{"compound": "Pb2HgSnTe4", "space_group": "P2/m", "method": "DFT-PBEsol", "volume of the conventional unit cell (8 atoms) [Å³]": 247.9}
{"compound": "Sn2Cd6TeSSe6", "space_group": "Amm2", "method": "DFT-r2SCAN", "volume of the conventional unit cell [Å³]": 776.8, "number of atoms in the cell": 32}
{"compound": "TiP2O7", "space_group": "P21/c", "method": "r2SCAN+rVV10", "volume of the conventional unit cell [Å³]": 496.8, "number of atoms in the cell": 40}
{"compound": "CoV3P4", "space_group": "Pm", "method": "DFT-PBEsol", "volume of the conventional unit cell [Å³]": 100.2, "number of formula units Z": 1}
{"compound": "TaVSe5", "space_group": "P-1", "method": "PET-OMAD-S (machine-learned potential)", "volume of the conventional unit cell (14 atoms) [Å³]": 291.2}
{"compound": "HgIn2Se2Te2", "space_group": "C2", "method": "DFT-r2SCAN", "volume of the conventional unit cell (Z = 2) [Å³]": 461.4, "volume per atom [Å³]": 32.96}
{"compound": "Al", "space_group": "Fm-3m", "method": "DFT-r2SCAN", "volume of the conventional unit cell (4 atoms) [Å³]": 63.48}
{"compound": "karrooite (magnesium dititanate)", "space_group": "Cmcm", "method": "HSEsol", "volume of the conventional unit cell (32 atoms) [Å³]": 353.6}
{"compound": "chalcopyrite silver gallium selenide", "space_group": "I-42d", "method": "LAK", "volume of the conventional unit cell [Å³]": 422.4, "number of formula units Z": 4, "volume per atom [Å³]": 26.40}
{"compound": "PbFeMoO5", "space_group": "P-1", "method": "PBE+U", "volume of the conventional unit cell (Z = 2) [Å³]": 290.9}
{"compound": "Li2AuGa", "space_group": "F-43m", "method": "DFT-PBE", "volume of the conventional unit cell [Å³]": 242.6, "number of formula units Z": 4}
{"compound": "MoFe3Te4", "space_group": "P-43m", "method": "DFT-r2SCAN", "remark": "doubtful", "volume of the conventional unit cell [Å³]": 207.8, "number of formula units Z": 1, "volume per atom [Å³]": 25.98}
{"compound": "NiTeS", "space_group": "Pnma", "method": "DFT-r2SCAN", "volume of the conventional unit cell (Z = 4) [Å³]": 220.3}
{"compound": "PdPt2Cu9", "space_group": "P4/mmm", "method": "DFT-r2SCAN", "volume of the conventional unit cell [Å³]": 149.5, "number of formula units Z": 1}
{"compound": "LiNbO2 (lithium niobite)", "space_group": "P63/mmc", "method": "optPBE-vdW", "volume of the conventional unit cell [Å³]": 77.91, "number of atoms in the cell": 8}
{"compound": "GaSn2As", "space_group": "I-42d", "method": "DFT-HSE06", "volume of the conventional unit cell (Z = 4) [Å³]": 467.2}
{"compound": "HfZr3O8", "space_group": "I-42m", "method": "DFT-PBEsol", "volume of the conventional unit cell [Å³]": 265.3, "number of atoms in the cell": 24}
{"compound": "CsLiH2", "space_group": "P4/mmm", "method": "DFT-r2SCAN", "volume of the conventional unit cell (4 atoms) [Å³]": 81.36}
{"compound": "Cd2SSe", "space_group": "P-4m2", "method": "DFT-HSE06", "volume of the conventional unit cell [Å³]": 217.5, "number of atoms in the cell": 8, "volume per atom [Å³]": 27.19}
{"compound": "WMoGe2Si2", "space_group": "C2/m", "method": "PET-OMAD-S (machine-learned potential)", "volume of the conventional unit cell [Å³]": 169.0, "number of formula units Z": 2}
{"compound": "Nb3Se2", "space_group": "I4/mmm", "method": "vdW-DF-cx", "volume of the conventional unit cell (10 atoms) [Å³]": 190.6}
{"compound": "Cu2InScO4", "space_group": "P2/m", "method": "DFT (LDA)", "volume of the conventional unit cell [Å³]": 102.4, "number of formula units Z": 1, "volume per atom [Å³]": 12.80}
{"compound": "KInS", "space_group": "Cmcm", "method": "PET-OMAD-S (machine-learned potential)", "volume of the conventional unit cell (Z = 4) [Å³]": 347.8, "volume per atom [Å³]": 28.98}
{"compound": "Ta2CoP", "space_group": "Amm2", "method": "SevenNet-0 (machine-learned potential)", "remark": "doubtful: it relaxed to a cell whose proportions differ from the given one's by over 8%", "volume of the conventional unit cell (8 atoms) [Å³]": 115.0}